PET-OMAD-S+D3(BJ) (machine-learned potential) gives In3Al2As2Bi3 (No. 44) (remark: metallic, and in good metals electrons carry most of the heat; the lattice part leaves out scattering by electrons, so may be too high) a lowest optical phonon at the zone centre (negative if imaginary) of 22.89 cm⁻¹, a mean lattice thermal conductivity at 300 K of 2.058 W/(m K) and a mean lattice thermal conductivity at 300 K with a single isotope of each element of 2.058 W/(m K). MACE-MPA-0+D3(BJ) (machine-learned potential) gives Sc2Se2Te (No. 71) a lowest optical phonon at the zone centre (negative if imaginary) of 46.32 cm⁻¹. PBEsol gives AlHg2CuSe4 (No. 82) a lowest optical phonon at the zone centre (negative if imaginary) of 30.03 cm⁻¹ and a lattice thermal conductivity across the c axis at 300 K of 1.293 W/(m K). r2SCAN predicts that Ag2ZnGeTe4 (I-42m) has a lowest optical phonon at the zone centre (negative if imaginary) of 33.71 cm⁻¹. r2SCAN gives Cu2SrO2 (No. 141) (uniaxial [110] strain of +1.6%, laterally clamped) a lowest optical phonon at the zone centre (negative if imaginary) of 57.69 cm⁻¹, a mean electronic relative permittivity of 5.508 and a long-wavelength refractive index (mean over directions) of 2.347. PBEsol gives ZrBaSb2O8 (No. 164) (lattice parameters set to BaZrP2O8 values) a lowest optical phonon at the zone centre (negative if imaginary) of -204.3 cm⁻¹. HSE06 gives C15 Cr2Nb (No. 227) (-0.8% axial strain in the [001] direction) a lowest optical phonon at the zone centre (negative if imaginary) of 197.2 cm⁻¹. PBEsol gives AgNa2F3 (No. 71) a lowest optical phonon at the zone centre (negative if imaginary) of 75.97 cm⁻¹, a mean electronic relative permittivity of 2.634 and a long-wavelength refractive index (mean over directions) of 1.623. HSE06 predicts that AgAuBr6 (No. 148) has a lowest optical phonon at the zone centre (negative if imaginary) of 42.19 cm⁻¹. rev-vdW-DF2 gives barium oxide (No. 194) a lowest optical phonon at the zone centre (negative if imaginary) of 82.44 cm⁻¹. PBEsol predicts that Ru2BaGeAs (No. 107) has a lowest optical phonon at the zone centre (negative if imaginary) of 98.88 cm⁻¹, a resistivity from phonons at 300 K (in the basal plane) of 29.77 μΩ cm, a resistivity from phonons at 300 K (along c) of 14.31 μΩ cm, an electron-phonon coupling constant λ of 0.237 and an electrons' mean free path at 300 K of 9.689 nm. LDA gives Al2TeS (No. 160) a lowest optical phonon at the zone centre (negative if imaginary) of 109.0 cm⁻¹. As measured, Lu2O3 (C, Ia-3) has a refractive index of 1.927 (at 589 nm). As measured, Lu2O3 (Ia-3) has an electronic permittivity of 4. PBEsol predicts that lutetia (No. 60) has a lowest optical phonon at the zone centre (negative if imaginary) of 71.96 cm⁻¹, a mean electronic relative permittivity of 4.509 and a long-wavelength refractive index (mean over directions) of 2.123. PET-OMAD-S (machine-learned potential) gives La3Au2 (P4/mbm) a lowest optical phonon at the zone centre (negative if imaginary) of -32.64 cm⁻¹. PET-MAD-S 1.6+D3(BJ) (machine-learned potential) gives β-vanadium(V) oxide (No. 11) a lowest optical phonon at the zone centre (negative if imaginary) of 97.18 cm⁻¹. BEEF-vdW predicts that LiO2Cl (No. 63) has a lowest optical phonon at the zone centre (negative if imaginary) of 61.58 cm⁻¹. PBEsol predicts that Ca3SrGe2O8 (No. 6) has a lowest optical phonon at the zone centre (negative if imaginary) of 23.43 cm⁻¹, a mean electronic relative permittivity of 4.059 and a long-wavelength refractive index (mean over directions) of 2.015. PET-OMAD-S+D3(BJ) (machine-learned potential) predicts that Al3InPSb3 (No. 160) (-1% axial strain in the [11-20] direction) has a lowest optical phonon at the zone centre (negative if imaginary) of 36.86 cm⁻¹. PBEsol gives SnInAu6 (No. 187) a lowest optical phonon at the zone centre (negative if imaginary) of 38.26 cm⁻¹. PET-MAD-S 1.6 (machine-learned potential) gives BeAuAs (No. 186) a lowest optical phonon at the zone centre (negative if imaginary) of 41.09 cm⁻¹. optB88-vdW gives Mg4KSb3 (No. 166) (ε_biax = +3% in the (0001) plane) a lowest optical phonon at the zone centre (negative if imaginary) of 48.43 cm⁻¹. LDA predicts that Ba2H3Cl (P-3m1) has a lowest optical phonon at the zone centre (negative if imaginary) of 75.52 cm⁻¹, a mean electronic relative permittivity of 4.725, a long-wavelength refractive index (mean over directions) of 2.174 and a birefringence (extraordinary less ordinary index) of -0.176. r2SCAN+D3(BJ) gives SnMgO2 (No. 107) (biaxially strained by +1% in the (100) plane, cell otherwise fixed) a lowest optical phonon at the zone centre (negative if imaginary) of 216.6 cm⁻¹. HSE06 predicts that LaRu2Ga3 (P6/mmm) has a lowest optical phonon at the zone centre (negative if imaginary) of 91.40 cm⁻¹. PET-OMat-S (machine-learned potential) gives InGa3PBi3 (No. 25) a lowest optical phonon at the zone centre (negative if imaginary) of 21.26 cm⁻¹. PBEsol predicts that Al6N5P (No. 157) (ε_biax = -2.4% in the (0001) plane) has a lowest optical phonon at the zone centre (negative if imaginary) of 189.6 cm⁻¹, a mean lattice thermal conductivity at 300 K of 79.87 W/(m K), a lattice thermal conductivity across the c axis at 300 K of 78.32 W/(m K), a lattice thermal conductivity along the c axis at 300 K of 82.98 W/(m K) and a mean lattice thermal conductivity at 300 K with a single isotope of each element of 79.90 W/(m K). PBEsol predicts that LaP2O4I (P4/mmm) has a lowest optical phonon at the zone centre (negative if imaginary) of -477.3 cm⁻¹. PBEsol predicts that Hg2Zn3Se4Te (R3m) (at 4 GPa) has a lowest optical phonon at the zone centre (negative if imaginary) of 10.42 cm⁻¹. PET-MAD-S 1.6 (machine-learned potential) predicts that Bi2SnZnK2 (No. 156) has a lowest optical phonon at the zone centre (negative if imaginary) of 22.02 cm⁻¹. PBEsol predicts that Ru2SrO6 (No. 162) (ε_biax = -0.8% in the (10-10) plane) has a lowest optical phonon at the zone centre (negative if imaginary) of 102.8 cm⁻¹. PET-MAD-S 1.6 (machine-learned potential) predicts that LaKPo2 (No. 194) has a lowest optical phonon at the zone centre (negative if imaginary) of 23.09 cm⁻¹. MACE-MPA-0 (machine-learned potential) predicts that TaRuSi (P21/m) has a lowest optical phonon at the zone centre (negative if imaginary) of 73.16 cm⁻¹.